Simulation summary

La2MnCoPb2 (P-4m2) | WC (remark: another spin order may be lower) | magnetic moment: 4.66 μB per formula unit
CdZn3Mn4S8 (Cmm2) | DFT (r2SCAN) | magnetic moment: 0.00 μB/formula unit
MnCl3 (R-3) | rev-vdW-DF2+SOC | net moment per formula unit: 4.00 μB
Y3InO6 (R-3) | r2SCANh | total magnetic moment: 0.00 μB per formula unit
Cu4Co5O9 (Cm) | r2SCAN+U (remark: the magnetic order is undecided) | magnetic moment per formula unit: 1.00 μB
Hf(SeO3)2 (P-3) | r2SCAN+rVV10 | total spin moment: 0.00 μB/formula unit
orthorhombic Ta3N5 | r2SCAN+rVV10 | net moment: 0.00 μB/formula unit
Na2AuCoO4 (Cm) | OFR2 | net moment per formula unit: 0.00 μB
Ti2OsIr5B (P4/nmm) | DFT (PBE) | net moment: 0.00 μB/formula unit
MnNiSi2 (P2_1) | r2SCAN+rVV10 | magnetic moment: 0.00 μB/formula unit
YThSbTe (P4/mmm) | DFT (r2SCAN) | magnetic moment per formula unit: 0.00 μB
V3W (Fm-3m) | DFT (r2SCAN) | net moment per formula unit: 0.00 μB
LiNbO3-type ZnSnO3 | r2SCAN+rVV10 | net moment per formula unit: 0.00 μB
La3GaO (Pm-3m) | DFT (PBEsol) | net magnetic moment: 0.00 μB/formula unit
Ag3O2 (Immm) | DFT (PBEsol) | total magnetic moment: 0.00 μB/formula unit
FePt2Ni9 (P4/mmm) | DFT-LDA | total magnetic moment: 8.79 μB/formula unit
KAgBr3 (Pnma) | HSEsol | magnetic moment: 0.00 μB/formula unit
TaFeIr2 (I-4m2) | vdW-DF-cx+SOC (remark: not the ground state) | magnetic moment per formula unit: 2.05 μB
Fe6AlSn (P4/mmm) | DFT (r2SCAN) | total magnetic moment: 15.2 μB per formula unit
VPt7Ge2 (I4/mmm) | DFT (PBEsol) (remark: other calculations of this phase find no net moment) | magnetic moment: 0.92 μB/formula unit
TiNbVTaO8 (Pm) | DFT (r2SCAN) (remark: another spin order may be lower) | total spin moment: 3.0 μB/formula unit
CsPrMgCd2S5 (P3m1) | DFT (r2SCAN) (remark: 4f moments left out) | net magnetic moment: 0.00 μB per formula unit
ZrAuGa (P-6m2) | r2SCAN+rVV10 | net magnetic moment: 0.00 μB/formula unit
Cu2ThTe3 (Cmcm) | r2SCAN+rVV10 | net moment per formula unit: 0.00 μB